DFT results

## monoclinic Cu2InSe2S in Cc, monoclinic
r2SCAN meta-GGA results
remark: metallic, and in good metals electrons carry most of the heat
bulk over shear modulus: 3.18
longitudinal sound speed: 4.25 km/s
transverse sound speed: 2.00 km/s
mean sound speed: 2.25 km/s
Debye temperature: 240 K
minimum lattice thermal conductivity: 0.59 W/(m K)

## CeNiGe2 in Cmcm
r2SCAN meta-GGA results
remark: metallic, and in good metals electrons carry most of the heat
bulk over shear modulus: 1.72
longitudinal sound speed: 4.74 km/s
transverse sound speed: 2.71 km/s
mean sound speed: 3.01 km/s
Debye temperature: 338 K
minimum lattice thermal conductivity: 0.80 W/(m K)

## monoclinic Zr2Ta3Si4 (zirconium tantalum silicide) in P21/c, monoclinic
r2SCAN meta-GGA results
remark: metallic, and in good metals electrons carry most of the heat
bulk over shear modulus: 1.55
longitudinal sound speed: 6.13 km/s
transverse sound speed: 3.61 km/s
mean sound speed: 4.00 km/s
Debye temperature: 468 K
minimum lattice thermal conductivity: 1.1 W/(m K)

## monoclinic Na2HPO4 in P21/c, monoclinic
r2SCAN meta-GGA results
bulk over shear modulus: 1.81
longitudinal sound speed: 5.73 km/s
transverse sound speed: 3.24 km/s
mean sound speed: 3.60 km/s
Debye temperature: 478 K
minimum lattice thermal conductivity: 1.4 W/(m K)

## tetragonal Cu4AlS4 (copper aluminum sulfide) in I-42m, tetragonal
r2SCAN meta-GGA results
remark: metallic, and in good metals electrons carry most of the heat
bulk over shear modulus: 2.51
longitudinal sound speed: 5.23 km/s
transverse sound speed: 2.67 km/s
mean sound speed: 2.99 km/s
Debye temperature: 346 K
minimum lattice thermal conductivity: 0.89 W/(m K)

## hexagonal YPd3Al2 intermetallic in P63/mmc, hexagonal
r2SCAN meta-GGA results
remark: metallic, and in good metals electrons carry most of the heat
bulk over shear modulus: 2.22
longitudinal sound speed: 5.21 km/s
transverse sound speed: 2.76 km/s
mean sound speed: 3.09 km/s
Debye temperature: 356 K
minimum lattice thermal conductivity: 0.90 W/(m K)

## monoclinic Ca8NiAu2 intermetallic in C2/m, monoclinic
r2SCAN meta-GGA results
remark: metallic, and in good metals electrons carry most of the heat
bulk over shear modulus: 3.09
longitudinal sound speed: 3.43 km/s
transverse sound speed: 1.63 km/s
mean sound speed: 1.83 km/s
Debye temperature: 169 K
minimum lattice thermal conductivity: 0.36 W/(m K)

## tetragonal Ti5VCo4 intermetallic in P4/mmm, tetragonal
r2SCAN meta-GGA results
remark: metallic, and in good metals electrons carry most of the heat
bulk over shear modulus: 2.00
longitudinal sound speed: 6.19 km/s
transverse sound speed: 3.39 km/s
mean sound speed: 3.78 km/s
Debye temperature: 470 K
minimum lattice thermal conductivity: 1.3 W/(m K)

## Ta5AlB2 in I4/mcm
r2SCAN meta-GGA results
remark: metallic, and in good metals electrons carry most of the heat
bulk over shear modulus: 1.47
longitudinal sound speed: 5.63 km/s
transverse sound speed: 3.36 km/s
mean sound speed: 3.72 km/s
Debye temperature: 456 K
minimum lattice thermal conductivity: 1.2 W/(m K)

## monoclinic CsAgTeS3 in P21/c, monoclinic
r2SCAN+rVV10 results
bulk over shear modulus: 1.80
longitudinal sound speed: 2.82 km/s
transverse sound speed: 1.60 km/s
mean sound speed: 1.78 km/s
Debye temperature: 172 K
minimum lattice thermal conductivity: 0.35 W/(m K)

## Ba2AgZn3Al4 in P-4m2
r2SCAN meta-GGA results
remark: metallic, and in good metals electrons carry most of the heat
bulk over shear modulus: 1.87
longitudinal sound speed: 4.25 km/s
transverse sound speed: 2.38 km/s
mean sound speed: 2.65 km/s
Debye temperature: 278 K
minimum lattice thermal conductivity: 0.62 W/(m K)

## Hf5NiSn3 in P63/mcm
r2SCAN meta-GGA results
remark: metallic, and in good metals electrons carry most of the heat
bulk over shear modulus: 1.94
longitudinal sound speed: 4.23 km/s
transverse sound speed: 2.34 km/s
mean sound speed: 2.60 km/s
Debye temperature: 284 K
minimum lattice thermal conductivity: 0.67 W/(m K)

## Ca2Ni3PdGe4 in P-4m2
r2SCAN meta-GGA results
remark: metallic, and in good metals electrons carry most of the heat
bulk over shear modulus: 2.67
longitudinal sound speed: 4.92 km/s
transverse sound speed: 2.46 km/s
mean sound speed: 2.76 km/s
Debye temperature: 321 K
minimum lattice thermal conductivity: 0.84 W/(m K)

## rhombohedral LaY2Ag2Al7 intermetallic in R-3m, rhombohedral
r2SCAN meta-GGA results
remark: metallic, and in good metals electrons carry most of the heat
bulk over shear modulus: 1.43
longitudinal sound speed: 5.87 km/s
transverse sound speed: 3.53 km/s
mean sound speed: 3.90 km/s
Debye temperature: 429 K
minimum lattice thermal conductivity: 0.98 W/(m K)

## hexagonal Lu6MoSb2 (lutetium molybdenum antimonide) in P-62m, hexagonal
r2SCAN+rVV10 results
remark: metallic, and in good metals electrons carry most of the heat
bulk over shear modulus: 1.64
longitudinal sound speed: 3.60 km/s
transverse sound speed: 2.09 km/s
mean sound speed: 2.32 km/s
Debye temperature: 235 K
minimum lattice thermal conductivity: 0.50 W/(m K)

## AgCd2AlO4 in I-42m
r2SCAN meta-GGA results
bulk over shear modulus: 5.37
longitudinal sound speed: 4.78 km/s
transverse sound speed: 1.85 km/s
mean sound speed: 2.10 km/s
Debye temperature: 257 K
minimum lattice thermal conductivity: 0.80 W/(m K)

## orthorhombic MgZr3Al intermetallic in Cmcm, orthorhombic
r2SCAN meta-GGA results
remark: metallic, and in good metals electrons carry most of the heat
bulk over shear modulus: 2.68
longitudinal sound speed: 5.02 km/s
transverse sound speed: 2.51 km/s
mean sound speed: 2.81 km/s
Debye temperature: 301 K
minimum lattice thermal conductivity: 0.72 W/(m K)

## monoclinic Y2Co2Ru intermetallic in C2/c, monoclinic
r2SCAN meta-GGA results
remark: metallic, and in good metals electrons carry most of the heat
bulk over shear modulus: 2.99
longitudinal sound speed: 4.49 km/s
transverse sound speed: 2.16 km/s
mean sound speed: 2.43 km/s
Debye temperature: 274 K
minimum lattice thermal conductivity: 0.70 W/(m K)

## tetragonal Sc2CoNiGa10 intermetallic in P4/mmm, tetragonal
r2SCAN meta-GGA results
remark: metallic, and in good metals electrons carry most of the heat
bulk over shear modulus: 1.77
longitudinal sound speed: 5.15 km/s
transverse sound speed: 2.92 km/s
mean sound speed: 3.25 km/s
Debye temperature: 385 K
minimum lattice thermal conductivity: 0.97 W/(m K)

## HfIrGa2 in Cmcm
r2SCAN meta-GGA results
remark: metallic, and in good metals electrons carry most of the heat
bulk over shear modulus: 2.64
longitudinal sound speed: 4.41 km/s
transverse sound speed: 2.21 km/s
mean sound speed: 2.48 km/s
Debye temperature: 291 K
minimum lattice thermal conductivity: 0.76 W/(m K)

## orthorhombic Zr3Fe2Si3 (zirconium iron silicide) in Cmcm, orthorhombic
r2SCAN meta-GGA results
remark: metallic, and in good metals electrons carry most of the heat
bulk over shear modulus: 1.56
longitudinal sound speed: 6.68 km/s
transverse sound speed: 3.93 km/s
mean sound speed: 4.36 km/s
Debye temperature: 515 K
minimum lattice thermal conductivity: 1.3 W/(m K)

## orthorhombic Y2Cu2Ag intermetallic in Cmmm, orthorhombic
r2SCAN meta-GGA results
remark: metallic, and in good metals electrons carry most of the heat
bulk over shear modulus: 3.49
longitudinal sound speed: 3.96 km/s
transverse sound speed: 1.80 km/s
mean sound speed: 2.03 km/s
Debye temperature: 222 K
minimum lattice thermal conductivity: 0.56 W/(m K)

## Hf4Co7Si6 in Im-3m
r2SCAN meta-GGA results
remark: metallic, and in good metals electrons carry most of the heat
bulk over shear modulus: 1.53
longitudinal sound speed: 6.24 km/s
transverse sound speed: 3.69 km/s
mean sound speed: 4.09 km/s
Debye temperature: 516 K
minimum lattice thermal conductivity: 1.4 W/(m K)

## hexagonal ThAuSi (thorium gold silicide) in P-6m2, hexagonal
r2SCAN meta-GGA results
remark: metallic, and in good metals electrons carry most of the heat
bulk over shear modulus: 1.96
longitudinal sound speed: 4.37 km/s
transverse sound speed: 2.41 km/s
mean sound speed: 2.68 km/s
Debye temperature: 284 K
minimum lattice thermal conductivity: 0.65 W/(m K)

## rhombohedral CaSc3In4 intermetallic in R-3m, rhombohedral
r2SCAN meta-GGA results
remark: metallic, and in good metals electrons carry most of the heat
bulk over shear modulus: 2.70
longitudinal sound speed: 4.03 km/s
transverse sound speed: 2.01 km/s
mean sound speed: 2.25 km/s
Debye temperature: 234 K
minimum lattice thermal conductivity: 0.54 W/(m K)

## Co3(AsO4)2 in P21/c
r2SCAN+U results
bulk over shear modulus: 2.35
longitudinal sound speed: 5.82 km/s
transverse sound speed: 3.03 km/s
mean sound speed: 3.39 km/s
Debye temperature: 442 K
minimum lattice thermal conductivity: 1.3 W/(m K)

## marcasite-type NiSe2 in Pnnm
r2SCAN meta-GGA results
bulk over shear modulus: 1.59
longitudinal sound speed: 4.73 km/s
transverse sound speed: 2.77 km/s
mean sound speed: 3.07 km/s
Debye temperature: 344 K
minimum lattice thermal conductivity: 0.81 W/(m K)
lab value: NiSe2 (Pa-3): Debye temperature 297 K (calorimetric, low-temperature limit)

## rhombohedral CaRhIr2Al4 intermetallic in R-3m, rhombohedral
r2SCAN meta-GGA results
remark: metallic, and in good metals electrons carry most of the heat
bulk over shear modulus: 1.51
longitudinal sound speed: 5.00 km/s
transverse sound speed: 2.96 km/s
mean sound speed: 3.28 km/s
Debye temperature: 382 K
minimum lattice thermal conductivity: 0.93 W/(m K)

## tetragonal Sc5RuIr4 intermetallic in P4/mmm, tetragonal
r2SCAN meta-GGA results
remark: metallic, and in good metals electrons carry most of the heat
bulk over shear modulus: 2.06
longitudinal sound speed: 5.12 km/s
transverse sound speed: 2.78 km/s
mean sound speed: 3.11 km/s
Debye temperature: 363 K
minimum lattice thermal conductivity: 0.92 W/(m K)

## nabimusaite (KCa12Si4O18(SO4)2F)
r2SCAN meta-GGA results
bulk over shear modulus: 1.88
longitudinal sound speed: 7.17 km/s
transverse sound speed: 4.00 km/s
mean sound speed: 4.45 km/s
Debye temperature: 560 K
minimum lattice thermal conductivity: 1.5 W/(m K)

## orthorhombic Ba2Pd2Al intermetallic in Fdd2, orthorhombic
r2SCAN meta-GGA results
remark: metallic, and in good metals electrons carry most of the heat
bulk over shear modulus: 3.04
longitudinal sound speed: 3.13 km/s
transverse sound speed: 1.50 km/s
mean sound speed: 1.68 km/s
Debye temperature: 166 K
minimum lattice thermal conductivity: 0.38 W/(m K)

## orthorhombic Sc2Ni3 intermetallic in Cmce, orthorhombic
r2SCAN meta-GGA results
remark: metallic, and in good metals electrons carry most of the heat
bulk over shear modulus: 3.54
longitudinal sound speed: 5.49 km/s
transverse sound speed: 2.49 km/s
mean sound speed: 2.80 km/s
Debye temperature: 339 K
minimum lattice thermal conductivity: 0.96 W/(m K)